According to DFT (r2SCAN), AtLaLi2O6 (R-3, no. 148) has a hole effective mass in the ab plane of 4.5 mₑ and a hole effective mass along [001] of 1.7 mₑ.
At the DFT (r2SCAN) level, Cs3Pb2F7 (cesium lead fluoride) (I4/mmm, no. 139) shows a hole effective mass in the ab plane of 0.41 mₑ.
According to DFT (r2SCAN), AsH3NNaO3 (P63, no. 173) has a hole effective mass in the ab plane of 19 mₑ and a hole effective mass along [001] of 35 mₑ.
At the r²SCAN+rVV10 level, Sr3In2Cl8 (strontium indium chloride) (C2/m, no. 12) shows a mh at 4° to the (100) plane normal of 2.0 mₑ, an effective mass of holes in the b direction of 4.0 mₑ and a mh* (4° from c) of 4.0 mₑ.
At the DFT (r2SCAN) level, Ag2RuF6 (silver ruthenium fluoride) (P42/mnm, no. 136) shows a hole effective mass in the ab plane of 10 mₑ and a hole effective mass along [001] of 2.4 mₑ.
According to DFT (r2SCAN), Na3Ca3ReO8 (R-3m) has a hole effective mass in the ab plane of 1.8 mₑ and a hole effective mass along [001] of 13 mₑ.
At the r²SCAN+rVV10 level, AlPS2Se2 (P222, no. 16) shows a hole effective mass along the a axis of 1.0 mₑ, an effective mass of holes in the b direction of 1.7 mₑ and a hole effective mass along [001] of 4.7 mₑ.
At the r²SCAN+rVV10 level, Sr6Bi3P (strontium bismuth phosphide) (P21/c, no. 14) shows a mh* (7° from c) of 0.94 mₑ, an effective mass of holes in the b direction of 2.6 mₑ and a mh at 7° to the (100) plane normal of 4.2 mₑ.